First-principles data

ScZr₃C₂ (R-3m, #166) by DFT (r2SCAN) -> enthalpy of formation -0.69 eV per atom
Hf2TiPt4Sb4 (I-42m) by DFT (r2SCAN) -> absolute value of the nuclear quadrupole coupling constant of titanium 7.60 MHz, highest-frequency Ti NQR line 1.63 MHz
In2Sn2S5 (C2/m), 119Sn Mössbauer spectrum by r2SCAN+rVV10 -> isomeric shift of Sn referred to CaSnO₃ or SnO₂ 3.68 mm/s, electric quadrupole splitting at the tin nucleus 0.39 mm/s, electric field gradient V_zz at Sn -4.73 ×10²¹ V/m², η_Q(Sn) 0.13
Mg₂GaSbN₄ (Pmn2₁, #31), V_Mg by r2SCAN with HSE06 band edges (remark: further charges may be stable) -> zero-phonon line (ZPL) for hole capture at q = +1 1.59 eV, Franck–Condon shift for hole capture at charge +1 1.24 eV
T2-MgAl₂C₂ (P-3m1, #164), Al_Mg, in the growth that favours it most by r2SCAN with HSE06 band edges -> formation energy at the VBM for charge state +1 0.13 eV, formation energy at the VBM for charge state 0 2.61 eV
tavorite-type Fe(SO₄)(OH) (C2/c, #15) by r2SCAN+U -> maximum local spin magnetic moment μ_spin within a sphere 4.03 μB, E(best non-AM order) − E(best AM order) -1.9 meV per magnetic atom [observed: Fe(SO4)(OH) (Pnma): ordered moment = 4.55 μB (for Fe, 4.2 K, neutron powder diffraction)]
hexagonal Hf(10-10) grown on orthorhombic AlGaN₂(010) [wurtzite (10-10)] by r2SCAN+rVV10 -> closest atomic contact across the interface 2.02 Å, interface dipole barrier -0.49 eV
AuNpO₅ (C2/m, #12) by r2SCAN shifted to the HSE06 gap+SOC -> calculated E_onset − E_g 0.56 eV, threshold energy for direct absorption of 10 per micrometer 2.27 eV, α at 589 nm (direct transitions only) 3.7 per μm, photovoltaic efficiency limit of a 0.5 μm film from direct optical transitions 14.8 %
BaGeSiS₄ (P2₁/m, #11), Fe_Ge, in the growth that favours it most by r2SCAN+rVV10 with HSE06 band edges -> formation energy at the VBM for charge state +2 0.47 eV, formation energy at the VBM for charge state +1 -0.13 eV, formation energy at the VBM for charge state 0 0.81 eV, formation energy at the VBM for charge state -1 3.46 eV, formation energy at the VBM for charge state -3 9.63 eV
Cs3MnH6 (Fm-3m) by r2SCAN+SOC -> local orbital moment on Mn for spin quantisation along the a axis -0.005 μB
Tm₂GeO₅ (C2/c, #15) by hybrid DFT (HSE06) -> volume 13.7 Å³/atom
AcCdPO (P4/nmm, #129) by DFT (r2SCAN) -> electric field gradient V_zz at O 0.29 ×10²¹ V/m², η_Q(O) 0.00, absolute value of the nuclear quadrupole coupling constant of oxygen 0.182 MHz, highest-frequency O NQR line 0.055 MHz
ScZrAs2 (P4/mmm) by DFT (r2SCAN) -> optical absorption per unit volume of a small spherical particle in water between 400 and 700 nm 13 μm²/μm³, optical absorption per unit volume of a small spherical particle in water between 700 and 1350 nm 12 μm²/μm³
MgCu₅ (R32, #155) by DFT (r2SCAN) -> color coordinate L* 87, color coordinate a* 3, b* 6, chroma (C*_ab) 7
MgZnS2 (I-42d), (110) surface, 5.9 Å film by DFT (r2SCAN) -> γ_surf 0.64 J/m2
NiPtCrO₆ (P-31c, #163) by r2SCAN+U -> enthalpy of formation -1.11 eV per atom
ZrWNb₂ (Fm-3m, #225) by DFT (PBEsol) -> C44 30.96 GPa, isotropically averaged Drude plasma energy 8.059 eV, direction-averaged ρλ 4.497 10⁻¹⁶ Ω m², VRH Poisson's ratio 0.397, aggregate compressional wave velocity V_P 4.686 km s⁻¹, shear sound speed (polycrystalline) 1.937 km s⁻¹
ScFeGa₂ (Cmcm, #63) by r2SCAN+SOC -> spin-only magnetisation 0.40 T
Ba₂CaTcO₆ (I4/m, #87) by SCAN+rVV10 -> near-Fermi-level density of states (DOS, window half-width ≈ 0.2 eV) 0.541 states/eV per atom
Ru3Al2Si3 (P-1) by HSE06+SOC -> intrinsic Seebeck coefficient at room temperature with DOS scattering 976 μV/K, intrinsic Seebeck coefficient at 600 K with DOS scattering 498 μV/K, intrinsic Seebeck coefficient at 900 K with DOS scattering 336 μV/K
ScGe2 (Cmcm), (150) surface by DFT-LDA -> γ_surf 1.35 J/m2
BaMn₂P₂ (I4/mmm, #139) by r2SCAN0 -> calculated energy band gap 2.00 eV
stillwellite-type BaBAsO₅ by DFT (r2SCAN) -> calculated smallest valence-to-conduction band separation at the same k-point 4.58 eV
interface between Cu(111) and HfSiO₄(101) by r2SCAN+rVV10 (remark: this method failed a lab check: a work of adhesion's change between two substrates) -> work of separation 1.11 J/m2, W_adh (upper limit 2 × metal surface energy) 1.11 J/m2, contact angle (CA) 114 °